{"formula": "Ti4SnN2O", "sg": "P-6m2, hexagonal", "xc": "DFT (r2SCAN)", "unit cell volume [Å³]": 96.12, "number of formula units Z": 1, "volume per atom [Å³]": 12.02}
{"formula": "La2Ir3CuGa4", "sg": "P-4m2, tetragonal", "xc": "HSEsol", "unit cell volume [Å³]": 183.8, "number of formula units Z": 1}
{"formula": "Ta3Nb3As3Sb2P", "sg": "C2, monoclinic", "xc": "optPBE-vdW", "unit cell volume [Å³]": 453.8, "number of formula units Z": 2}
{"formula": "Ba2CuN2", "sg": "I4/mmm, tetragonal", "xc": "r2SCAN+SOC", "unit cell volume (10 atoms) [Å³]": 213.5}
{"formula": "Co2Ge2Si", "sg": "P-3m1", "xc": "WC", "unit cell volume [Å³]": 64.94, "number of atoms in the cell": 5}
{"formula": "L10 NiPt", "sg": "P4/mmm, tetragonal", "xc": "DFT (LDA)", "unit cell volume (2 atoms) [Å³]": 24.91}
{"formula": "rutile TiO2", "sg": "P42/mnm", "xc": "r2SCAN+U", "unit cell volume (Z = 2) [Å³]": 62.70}
{"formula": "SbNbO4", "sg": "P-1", "xc": "DFT (r2SCAN)", "unit cell volume (Z = 4) [Å³]": 336.4, "volume per atom [Å³]": 14.02}